Computed values

YSc2Al (Immm) by r²SCAN -> net moment 0.00 μB/formula unit
KNaRhH5 (Pmm2) by r²SCAN -> net moment 0.00 μB/formula unit
Fe5Ge (P4/mmm) by LDA (VWN) -> net moment 11.20 μB/formula unit
CsRbMgBr2Cl2 (Pnma) by r²SCAN -> net moment 0.00 μB/formula unit
K2Ba7Al12O24Te (R3m) by r²SCAN -> net moment 0.00 μB/formula unit
Zn3Ga9O16 (P-4m2) by r²SCAN -> net moment 0.00 μB/formula unit
Cd2MnS3 (P6_3mc) by SOGGA (remark: not the ground state) -> net moment 5.00 μB/formula unit
FrF2 (I4/mmm) by r²SCAN -> net moment 0.00 μB/formula unit
Ca2HgCdSe4 (I-42m) by r²SCAN -> net moment 0.00 μB/formula unit
TlV3O6 (P21/m) by r²SCAN (remark: the magnetic order is undecided) -> net moment 4.0 μB/formula unit
RuPt2AgIr4 (R-3m) by GAM (remark: another spin order may be lower) -> net moment 4.90 μB/formula unit
SrCeBiAuO6 (Pm) by r²SCAN -> net moment 0.00 μB/formula unit
K2MnAs2 (Ibam) by r²SCAN -> net moment 3.0 μB/formula unit
MnFe3Ni2Ge2 (Fmmm) by GGA-PBEsol (remark: another spin order may be lower) -> net moment 9.10 μB/formula unit
Ba3Ru2IrO9 (R-3m) by r²SCAN -> net moment 0.00 μB/formula unit
SrLa2O4 (Cmcm) by r²SCAN -> net moment 0.00 μB/formula unit
half-Heusler HfCoBi (F-43m) by r²SCAN+rVV10 -> net moment 0.00 μB/formula unit
Mg7CuO8 (P4/mmm) by r²SCAN (remark: other calculations of this phase find no net moment) -> net moment 0.98 μB/formula unit
Zr6FeGa5 (Immm) by GAM (remark: another spin order may be lower) -> net moment 2.20 μB/formula unit
Ho5SiS4 (I4/m) by r²SCAN (remark: 4f moments left out) -> net moment 0.00 μB/formula unit
NbP2Se7 (Cmce) by r²SCAN+rVV10 -> net moment 0.00 μB/formula unit
ScTi3N (Pm-3m) by r²SCAN -> net moment 0.00 μB/formula unit
LaTcGeSi (Cmcm) by r²SCAN (remark: the magnetic order is undecided) -> net moment 0.00 μB/formula unit
Ba3Os5O15 (P4/mbm) by GGA-PBEsol -> net moment 0.00 μB/formula unit
AgIr2S4 (Fd-3m) by r²SCAN -> net moment 0.00 μB/formula unit
CaY2ThTe6 (P-31m) by r²SCAN+rVV10 -> net moment 0.00 μB/formula unit
InNbO3 (R3m) by r²SCANh -> net moment 0.00 μB/formula unit
K2NiF4-type Sr2VO4 by PBEsol+SOC (remark: other calculations of this phase find no net moment) -> net moment 0.81 μB/formula unit
Rb8Cu5Pd7S16 (P-1) by r²SCAN+rVV10 (remark: the magnetic order is undecided) -> net moment 1.00 μB/formula unit
TlAg2Zn2(AsO4)3 (C2/c) by r²SCAN -> net moment 0.00 μB/formula unit
Sn5Si (P2/m) by r²SCAN -> net moment 0.00 μB/formula unit
YTi3N5 (P-1) by r²SCAN -> net moment 0.00 μB/formula unit